First-principles data

Within HSE, v_Mg in monoclinic calcium magnesium tungstate (Ca2MgWO6) (space group P21/c, no. 14) (remark: further charges may be stable) is found to have an ε(4+/2+) − E_v of 1.16 eV, an E_c − ε(4+/2+) of 3.69 eV, an ε(2+/2−) − E_v of 1.53 eV and an E_c − ε(2+/2−) of 3.31 eV.
Within r2SCAN with HSE06 band edges, interstitial H in calcite-type ScBO3 (space group R-3c) is found to have an ε(1+/1−) − E_v of 4.25 eV and an E_c − ε(1+/1−) of 2.04 eV.
S_P in monoclinic Na3BP2 (space group P21/c, no. 14) (atomic position 4e: 0.0, 0.72, 0.36) was studied in HSE, where its ε(1+/0) − E_v equals 1.98 eV, its E_c − ε(1+/0) equals 0.63 eV, its ε(0/1−) − E_v equals 2.09 eV and its E_c − ε(0/1−) equals 0.52 eV.
Within HSE, S_i in sinnerite (Cu6As4S9) (remark: further charges may be stable) is found to have an ε(0/2−) − E_v of 0.75 eV and an E_c − ε(0/2−) of 0.36 eV.
Within r2SCAN+rVV10 with HSE06 band edges, v_Hg in cubic HgCd3Te4 (space group P-43m, no. 215) (remark: further charges may be stable) is found to have an ε(2+/1−) − E_v of 0.04 eV, an E_c − ε(2+/1−) of 1.08 eV, an ε(1−/2−) − E_v of 0.34 eV and an E_c − ε(1−/2−) of 0.78 eV.
Within r2SCAN+rVV10 with HSE06 band edges, Ge_Sb in orthorhombic Ca5Ga2Sb6 (space group Pbam, no. 55) (Wyckoff position 4h (0.02, 0.4, 0.5)) (remark: further charges may be stable) is found to have an ε(0/1−) − E_v of 0.16 eV and an E_c − ε(0/1−) of 0.21 eV.
O vacancy in Zn4P6ON12 (space group I-43m) was studied in DD-RSH-CAM (remark: further charges may be stable), where its ε(2+/0) − E_v equals 2.54 eV and its E_c − ε(2+/0) equals 3.15 eV.
Zn_i in monoclinic tungsten(VI) oxide (WO3) (space group P21/c, no. 14) was studied in r2SCAN with HSE06 band edges (remark: further charges may be stable), where its ε(2+/1+) − E_v equals 3.02 eV, its E_c − ε(2+/1+) equals 0.07 eV and its E_c − ε(1+/0) equals 0.02 eV.
P_C in hexagonal Al5C3N (space group P63mc, no. 186) (crystallographic site 2a located at 0, 0, 0.35) was studied in r2SCAN with HSE06 band edges, where its ε(1+/0) − E_v equals 1.62 eV and its E_c − ε(1+/0) equals 0.01 eV.
Within HSE, Cd on Mg's site in Mg2CdS3 (space group Fdd2) (site 8a at 0 0 0.5) is found to have an ε(2+/0) − E_v of 0.04 eV and an E_c − ε(2+/0) of 3.54 eV.
Within r2SCAN with HSE06 band edges, Ni on Bi's site in Bi2O2(SO4) (space group C2/c) (remark: further charges may be stable) is found to have an ε(3+/1+) − E_v of 0.07 eV, an E_c − ε(3+/1+) of 3.96 eV, an ε(1+/0) − E_v of 0.53 eV, an E_c − ε(1+/0) of 3.51 eV, an ε(0/1−) − E_v of 1.22 eV and an E_c − ε(0/1−) of 2.82 eV.
Within r2SCAN with HSE06 band edges, H_i in tetragonal AgZnAsO4 (space group I-4, no. 82) (remark: further charges may be stable) is found to have an ε(1+/1−) − E_v of 2.72 eV and an E_c − ε(1+/1−) of 0.08 eV.
Within r2SCAN+rVV10 with HSE06 band edges, F_S in orthorhombic SrY2S4 (space group Cmcm, no. 63) (4c position, (x, y, z) = (0, 0.45, 0.25)) is found to have an ε(1+/0) − E_v of 2.22 eV and an E_c − ε(1+/0) of 0.02 eV.
Within HSE, Cd_i in tetragonal MgCdSe2 (space group P-4m2, no. 115) (remark: further charges may be stable) is found to have an ε(2+/1+) − E_v of 2.26 eV, an E_c − ε(2+/1+) of 0.23 eV, an ε(1+/0) − E_v of 2.42 eV and an E_c − ε(1+/0) of 0.07 eV.
Se_i in rhombohedral NaSmSe2 (space group R-3m, no. 166) was studied in HSE (remark: further charges may be stable; 4f levels left out), where its ε(2+/0) − E_v equals 0.39 eV, its E_c − ε(2+/0) equals 2.15 eV, its ε(0/2−) − E_v equals 2.46 eV and its E_c − ε(0/2−) equals 0.08 eV.
Within HSE, C_O in barium tetragermanate-type BaSi4O9 (space group P321, no. 150) (6g site at (0.26, 0.74, 0.68)) is found to have an ε(2+/1+) − E_v of 2.38 eV, an E_c − ε(2+/1+) of 4.07 eV, an ε(1−/2−) − E_v of 4.66 eV and an E_c − ε(1−/2−) of 1.80 eV.
The (O_As + v_As) complex in zinc-blende aluminum arsenide (space group F-43m, no. 216) was studied in r²SCAN (remark: the host may rearrange around O_As–v_As(0); the host may rearrange around O_As–v_As(-1); O_As–v_As can rearrange into a lower defect), where its ε(0/1−) − E_v equals 1.27 eV.
Nb on Ag's site in Ag3NbSe2S2 (space group Cmm2) (site 2a at 0 0 0) was studied in r2SCAN+rVV10 with HSE06 band edges (remark: further charges may be stable), where its ε(1+/0) − E_v equals 0.78 eV, its E_c − ε(1+/0) equals 1.50 eV, its ε(0/1−) − E_v equals 1.95 eV and its E_c − ε(0/1−) equals 0.33 eV.
Interstitial Si in Mg2SiO4 (space group Fd-3m) was studied in r2SCAN with HSE06 band edges (remark: further charges may be stable), where its ε(4+/2+) − E_v equals 3.02 eV, its E_c − ε(4+/2+) equals 3.97 eV, its ε(2+/1+) − E_v equals 4.25 eV, its E_c − ε(2+/1+) equals 2.73 eV, its ε(1+/0) − E_v equals 5.07 eV and its E_c − ε(1+/0) equals 1.92 eV.
Within r2SCAN+rVV10 with HSE06 band edges, Li on Cd's site in MgCdTe2 (space group I-42d) (remark: further charges may be stable) is found to have an ε(0/1−) − E_v of 0.37 eV and an E_c − ε(0/1−) of 2.08 eV.
Within r2SCAN+rVV10 with HSE06 band edges, S_Sb in monoclinic GeSb4S7 (space group P21/m, no. 11) (atomic position 2e: 0.84, 0.25, 0.03) is found to have an ε(1+/1−) − E_v of 0.55 eV and an E_c − ε(1+/1−) of 1.08 eV.
Si_As in orthorhombic Mg2AsN3 (space group Cmc21, no. 36) was studied in HSE (remark: further charges may be stable), where its ε(0/1−) − E_v equals 0.88 eV and its E_c − ε(0/1−) equals 3.23 eV.
H_i in delafossite cuprous aluminate (space group R-3m, no. 166) was studied in r2SCAN with HSE06 band edges, where its ε(0/1−) − E_v equals 2.46 eV and its E_c − ε(0/1−) equals 1.02 eV.
Within r2SCAN with HSE06 band edges, Sr_i in orthorhombic Ba3Sr4O7 (space group Immm, no. 71) (remark: further charges may be stable) is found to have an ε(2+/1+) − E_v of 3.83 eV, an E_c − ε(2+/1+) of 0.02 eV, an ε(1+/0) − E_v of 3.85 eV and an E_c − ε(1+/0) of 0.00 eV.
Be on Al's site in Al2S3 (space group I41/amd) (site 8e at 0 0.25 0.2) was studied in r2SCAN with HSE06 band edges (remark: further charges may be stable), where its ε(0/1−) − E_v equals 0.55 eV and its E_c − ε(0/1−) equals 2.04 eV.
C_O in tetragonal Ge3O4 (space group P42/mbc, no. 135) (Wyckoff position 8h (0.1, 0.62, 0)) was studied in DD-RSH-CAM (remark: further charges may be stable), where its ε(0/1−) − E_v equals 1.38 eV, its E_c − ε(0/1−) equals 2.49 eV, its ε(1−/2−) − E_v equals 1.86 eV and its E_c − ε(1−/2−) equals 2.01 eV.
V_Tb in hexagonal Tb3WO6(BO3) (space group P63, no. 173) was studied in HSE (remark: further charges may be stable; 4f levels left out), where its ε(2+/1+) − E_v equals 1.10 eV, its E_c − ε(2+/1+) equals 3.76 eV, its ε(1+/1−) − E_v equals 1.68 eV, its E_c − ε(1+/1−) equals 3.18 eV, its ε(1−/2−) − E_v equals 1.88 eV and its E_c − ε(1−/2−) equals 2.98 eV.
Within HSE, H_i in orthorhombic Sr2MgBiSb (space group Cmc21, no. 36) is found to have an ε(1+/1−) − E_v of 0.39 eV and an E_c − ε(1+/1−) of 0.79 eV.
The (B_Al + B_Al) complex in wurtzite aluminum nitride (space group P63mc, no. 186) was studied in HSE, where its ε(1+/0) − E_v equals 1.33 eV and its E_c − ε(1+/0) equals 4.27 eV.
Li_Sr in monoclinic SrHg2O2Cl2 (space group P21/c, no. 14) was studied in r2SCAN with HSE06 band edges (remark: further charges may be stable), where its ε(0/1−) − E_v equals 1.02 eV and its E_c − ε(0/1−) equals 2.06 eV.
Within r2SCAN with HSE06 band edges, P_Si in olivine-type Mg2SiSe4 (remark: further charges may be stable) is found to have an ε(1+/1−) − E_v of 1.79 eV, an E_c − ε(1+/1−) of 1.27 eV, an ε(1−/3−) − E_v of 2.75 eV and an E_c − ε(1−/3−) of 0.32 eV.
V_O in monoclinic TeOF2 (space group P21, no. 4) (crystallographic site 2a located at 0.2, 0.54, 0.94) was studied in r2SCAN+rVV10 with HSE06 band edges (remark: further charges may be stable), where its ε(2+/0) − E_v equals 2.96 eV and its E_c − ε(2+/0) equals 2.74 eV.